Al<sub>2</sub>GeTe (space group I-42d) by DFT (r2SCAN) → energy of formation -0.3 eV per atom
Mn<sub>2</sub>TiSi (space group P4/mmm) by DFT (r2SCAN) → interband ε2 (3 eV) 16, interband ε2 (5 eV) 11
CuScTe<sub>2</sub> (space group R3m) by DFT (LDA) (remark: doubtful: the gap is so narrow that the bands may be inverted) → mean electron mass 1.82 electron masses
Sn (100) [I4<sub>1</sub>/amd] deposited on GeO<sub>2</sub> (110) [P4<sub>2</sub>/mnm] by r²SCAN+rVV10 → shortest distance across 2.15 Å, interface dipole -2.01 eV